DFT results

crystal; symmetry; functional; remark; magnetic moment per formula unit [μB]
ReO2F; Cmmm; r²SCAN+rVV10; -; 0.00
Bi(OH)Te·2H2O; Cm; optB86b-vdW; -; 0.00
PrFeB4; Pbam; DFT-r2SCAN; 4f moments left out; 1.96
Ti6Ga2C; Fm-3m; DFT-r2SCAN; -; 2.88
GdLaO3; P3m1; DFT-PBEsol; other calculations of this phase find no net moment; 7.0
RbK2Ag3Sb2; R-3m; r²SCAN+rVV10; -; 0.00
Nb3Te2; I4/mmm; vdW-DF-cx; -; 0.00
Ga15CrSi16O48; Cm; DFT-r2SCAN; the magnetic order is undecided; 3.00
FeCoNi3; I4mm; DFT-HSE06; another spin order may be lower; 7.34
LuFeCoSi2; I-4m2; DFT-r2SCAN; -; 0.00
Zn2Ga2O5; Cmc21; DFT-r2SCAN; -; 0.00
Mn3Ni9Ga4; Pm-3m; DFT-r2SCAN; -; 15.13